First-principles data

GaN channel with an amorphous Ga0.8Si0.2O1.16N0.29 dielectric; r2SCAN with hybrid band edges (remark: a learned potential made the glass; this method failed a lab check: barrier for electrons); conduction band offset (Ga0.8Si0.2O1.16N0.29 relative to GaN): 0.82 eV
tetragonal Ni2ScSi2 (space group I4/mmm); r²SCAN; reflectance dip wavelength: 470 nm; reflectance at the local minimum of the reflection spectrum: 39 %
rhombohedral Ni4CaO8 (space group R-3m); r2SCAN+U; rigidity modulus: 59.2 GPa; modulus of elasticity in tension: 150 GPa; Poisson's ratio (μ): 0.27; ρ_calc: 4.32 g/cm³; inverse volume compressibility: 99.0 GPa; universal elastic anisotropy (A_U): 1.9
orthorhombic SnAu2BaS4 (space group I222); r2SCAN+rVV10; effective mass of electrons along the crystallographic a axis: 0.32 m0; electron effective mass along b: 0.45 m0; electron effective mass along [001]: 0.48 m0
hexagonal GaInZn2O5 (space group P63/mmc), at a temperature of 600 K; r²SCAN; phonon frequency below which 50% of the heat is carried for a grain size of 100 nm: 97 cm-1; phonon frequency below which 90% of the heat is carried for a grain size of 100 nm: 214 cm-1
LaNbO4 (space group P2/c); r²SCAN; electronic contribution to the dielectric constant: 4.56; lattice contribution to the static dielectric constant: 13.1; refractive index n: 2.13; n_max − n_min: 0.117; normal-incidence reflectivity from ε_∞: 0.131; electronic polarizability α_e: 10.7 Å³ per formula unit [expt.: LaNbO4 (C2/c): refractive index = 2.2 (at 589 nm, greatest principal value)]
monoclinic Ti11Se4(001) surface (space group C2/m), half a plane of Se termination above 2 Ti; r²SCAN; electron work function: 3.97 eV
monoclinic Ga2Fe3Mn (space group C2/c); r²SCAN; volume per atom: 12.6 Å³/atom
YbNb2O6 (space group C2/m); r²SCAN; shortest Nb–O bond length: 1.84 angstrom; shortest Yb–O bond length: 2.30 angstrom
tetragonal RuSrB (space group P4/nmm), 99Ru Mössbauer effect; r2SCAN+rVV10; Ru isomer shift relative to Ru metal: -0.11 mm/s; e²qQ for Ru: 1.30 mm/s; principal component of the electric field gradient at the ruthenium site: 16.8 ×10²¹ V/m²; asymmetry parameter of the electric field gradient at Ru: 0.00
monoclinic CaKPS4 (space group P21/m); r2SCAN+rVV10; occupation n_3p per K atom: 6.0; occupied K 3p band center relative to the valence band maximum: -12.90 eV; occupation n_3p per P atom: 2.8; occupation n_3p per S atom: 4.8; occupied S 3p band center relative to the valence band maximum: -1.96 eV
cubic Nb4Ba3O12 (space group Im-3m); r²SCAN; ratio of absorption cross-section to particle volume for a small sphere suspended in water at wavelengths of 400 to 700 nm: 1.2 μm²/μm³; ratio of absorption cross-section to particle volume for a small sphere suspended in water at wavelengths of 700 to 1350 nm: 38 μm²/μm³